compound & symmetry & functional & mean atoms-in-molecules (AIM) basin volume for Y [Å3] & mean atoms-in-molecules (AIM) basin volume for Mn [Å3] & mean atoms-in-molecules (AIM) basin volume for Fe [Å3] & mean atoms-in-molecules (AIM) basin volume for Cl [Å3] \\
\hline
Y2MnFeCl2 & P3m1 & r²SCAN+rVV10 & 15.6 & 19.8 & 20.8 & 31.1 \\